{"formula": "Na₂Se₄SiZn", "sg": "I4̄, #82", "case": "at 6 GPa", "xc": "CAM-B3LYP", "calculated direct gap Eg,dir [eV]": 5.924}
{"formula": "CdS₃TeZn₃", "sg": "P3m1, #156", "xc": "r²SCAN0", "calculated direct gap Eg,dir [eV]": 2.085}
{"formula": "RbMgN3O6", "sg": "R3", "xc": "HSE06 hybrid DFT", "calculated direct gap Eg,dir [eV]": 4.662}
{"formula": "BrSe₂", "sg": "C2/m, #12", "xc": "HSE06+D3(BJ)", "calculated direct gap Eg,dir [eV]": 1.717}
{"formula": "Sc₂Se₂Te", "sg": "R3m, #160", "xc": "EV93", "calculated direct gap Eg,dir [eV]": 1.262}
{"formula": "Pb₇Se₈Sn", "sg": "Fm3̄m, #225", "case": "-1% isotropic strain within the (001) plane", "xc": "r²SCAN-L", "calculated direct gap Eg,dir [eV]": 0.207}
{"formula": "NaGaTe2", "sg": "P-4m2", "xc": "GLLB-SC", "calculated direct gap Eg,dir [eV]": 1.233}
{"formula": "SbGaO2Se", "sg": "P4mm", "case": "+1.5% biaxial strain in the (001) plane, other dimensions held", "xc": "r2SCAN meta-GGA", "calculated direct gap Eg,dir [eV]": 1.757}
{"formula": "Ge₂HgMgP₄", "sg": "I4̄, #82", "xc": "HSE06 hybrid DFT", "calculated direct gap Eg,dir [eV]": 1.835, "reciprocal of the direction-averaged inverse hole effective mass [mₑ]": 0.287}
{"formula": "C₂CsPtRb", "sg": "P3m1, #156", "xc": "DFT (PBEsol)", "calculated direct gap Eg,dir [eV]": 1.190}
{"formula": "AlAu₂BSe₄", "sg": "I4̄, #82", "xc": "HSE06 hybrid DFT", "calculated direct gap Eg,dir [eV]": 1.327}
{"formula": "Cd₂PbS₃", "sg": "P3̄m1, #164", "xc": "r2SCAN meta-GGA", "calculated direct gap Eg,dir [eV]": 1.713}
{"formula": "Mg2Zn5Se7", "sg": "R3m", "case": "on the lattice of Mg2Zn5S7", "xc": "HSE06 hybrid DFT", "calculated direct gap Eg,dir [eV]": 3.239}
{"formula": "CrKLiO₄", "sg": "I4̄, #82", "case": "(100) surface, 5.5 Å slab", "xc": "HSE12s", "calculated direct gap Eg,dir [eV]": 4.951}
{"formula": "AsGaIn₂P₂", "sg": "I4̄m2, #119", "case": "(100) surface, 8.2 Å slab", "xc": "PBEsol+D3(BJ)", "calculated direct gap Eg,dir [eV]": 1.001}
{"formula": "BiO₄P", "sg": "I4₁/amd, #141", "xc": "mBJ", "calculated direct gap Eg,dir [eV]": 5.807}
{"formula": "Ge2H2Cl4", "sg": "P21/c", "xc": "HISS+SOC", "calculated direct gap Eg,dir [eV]": 6.042}
{"formula": "BaClNSr", "sg": "R3m, #160", "xc": "DFT-LDA", "calculated direct gap Eg,dir [eV]": 1.468}
{"formula": "SiTe₃Y", "sg": "P3̄1m, #162", "case": "2D sheet, 2L", "xc": "HSE06+D3", "calculated direct gap Eg,dir [eV]": 1.758, "reciprocal of the direction-averaged inverse hole effective mass [mₑ]": 0.250}
{"formula": "Br₄CdNa₂", "sg": "Cmmm, #65", "case": "uniaxial ε_[001] = -2.25%, ε⊥ = 0", "xc": "rSCAN", "calculated direct gap Eg,dir [eV]": 3.733}
{"formula": "FrKCl2", "sg": "R-3m", "case": "(11-20) surface, 11.7 Å film", "xc": "HSE12s+SOC", "calculated direct gap Eg,dir [eV]": 5.165}
{"formula": "InNa₄S₈ScY₂", "sg": "C2/m, #12", "case": "+3% isotropic strain within the (100) plane", "xc": "Hartree-Fock", "calculated direct gap Eg,dir [eV]": 8.544}
{"formula": "As₂Ga₅P₃", "sg": "C2, #5", "case": "-1% isotropic strain within the (010) plane", "xc": "rSCAN", "calculated direct gap Eg,dir [eV]": 1.870, "observed": "GaP0.6As0.4 (alloy, F-43m): smallest direct gap 2.16 eV (polycrystal, 1e+17 carriers per cm³, 300 K, electroreflectance)"}
{"formula": "Hf2N2Se", "sg": "P63/mmc", "xc": "HSE06 hybrid DFT", "calculated direct gap Eg,dir [eV]": 2.833}
{"formula": "AgCa₂F₆Li", "sg": "R3, #146", "xc": "HSE06 hybrid DFT", "calculated direct gap Eg,dir [eV]": 5.319}
{"formula": "c-N₄Zr₃", "sg": "I4̄3d, #220", "case": "-2% isotropic strain within the (001) plane", "xc": "HSE06 hybrid DFT", "calculated direct gap Eg,dir [eV]": 1.472, "E_strain [meV/atom]": 13.02, "⟨σ∥⟩ (tension positive) [GPa]": -10.24, "observed": "unstrained N4Zr3 (cubic Th3P4 type, I-43d): band gap 1.6 eV (direct; spectroscopy combined with theory, soft X-ray spectroscopy)"}
{"formula": "RbGeSbI6", "sg": "P312", "xc": "AM05", "calculated direct gap Eg,dir [eV]": 2.379}
{"formula": "At₂Pb", "case": "2D sheet, 180°-twisted bilayer, At-on-Pb stacking", "xc": "HSE06 hybrid DFT", "calculated direct gap Eg,dir [eV]": 2.549}
{"formula": "CuAu-ordered CuGaSe₂", "xc": "HSE06 hybrid DFT", "calculated direct gap Eg,dir [eV]": 0.949, "observed": "CuGaSe2 (chalcopyrite, I-42d): band gap 1.7 eV (direct)"}
{"formula": "AsCa₂Mg₂P₃Sr₂", "sg": "Cm, #8", "case": "sheared by +0.75% between the [001] and [010] axes", "xc": "r2SCAN meta-GGA", "calculated direct gap Eg,dir [eV]": 1.696}
{"formula": "AuI₄K₅", "sg": "C2/m, #12", "xc": "evGW@r²SCAN", "calculated direct gap Eg,dir [eV]": 6.290}
{"formula": "CCl₂F₂", "sg": "Fdd2, #43", "case": "at 3 GPa", "xc": "HSE06+D3(BJ)", "calculated direct gap Eg,dir [eV]": 7.312}